Computed values

tetragonal Ba7Bi8O24 (No. 82) by DFT (r2SCAN) => total magnetic moment per formula unit 0.00 μB
Pd6Sn2Ge (P-6) by DFT (r2SCAN) => magnetic moment per formula unit 0.00 μB
tetragonal TiMnSn4 (No. 125) by DFT (r2SCAN) => magnetic moment 1.30 μB/formula unit
monoclinic Gd5O4(SeO3)2Br3 (No. 12) by DFT (r2SCAN) => magnetic moment per formula unit 0.00 μB
orthorhombic PaAl4 (No. 74) by BEEF-vdW => net magnetic moment per formula unit 0.00 μB
orthorhombic Mg4CdPb (No. 38) by DFT (r2SCAN) => magnetic moment 0.00 μB per formula unit
orthorhombic Sr2Co2N3 (No. 47) by DFT (r2SCAN) (remark: the magnetic order is undecided) => total spin moment 0.00 μB/formula unit
cubic Ca4MgCu (No. 216) by DFT (r2SCAN) => magnetic moment 0.00 μB/formula unit
monoclinic Mg2MnAl2N5 (No. 5) by r²SCAN+rVV10 => total magnetic moment per formula unit 2.0 μB
orthorhombic K2BaTe2 (No. 19) by rev-vdW-DF2 => total spin moment 0.00 μB/formula unit
orthorhombic YTiO2N (No. 19) by HSE06+D3 => total magnetic moment 0.00 μB per formula unit
triclinic N2S6O3 (No. 1) by PBE+D3 => net magnetic moment 0.00 μB/formula unit
tetradymite-type Sb2Te2Se by optB88-vdW => magnetic moment 0.00 μB/formula unit
hexagonal WMnFe4 (No. 186) by DFT-PBEsol (remark: another spin order may be lower) => total magnetic moment 5.89 μB/formula unit
cubic K2BiNbO6 (No. 195) by DFT (r2SCAN) => magnetic moment 0.00 μB/formula unit
tetragonal CaPd2O4 (No. 88) by DFT-PBE => magnetic moment 0.00 μB/formula unit
monoclinic Hf2Ti2N3 (No. 12) by DFT-PBEsol => net moment per formula unit 0.00 μB
trigonal Ti6GaC5Sb (No. 156) by DFT-PBEsol => magnetic moment 0.00 μB per formula unit
monoclinic CsInV2O7 (No. 13) by PBE+U => total magnetic moment 0.00 μB per formula unit
trigonal CrFe2Ir9 (No. 164) by BLYP (remark: another spin order may be lower) => magnetic moment 6.78 μB/formula unit
full-Heusler CrRu2Si by DFT-PBEsol (remark: not the ground state) => net magnetic moment 2.00 μB per formula unit
hexagonal Sr5Bi3 (No. 193) by r²SCAN+rVV10 (remark: the magnetic order is undecided) => net magnetic moment 1.0 μB/formula unit
rhombohedral KTbS2 (No. 166) by B3LYP (remark: 4f moments left out) => net moment 0.00 μB per formula unit
Sr2MnO2F2 (I4/mmm) by BLYP+SOC (remark: not the ground state) => magnetic moment 3.14 μB/formula unit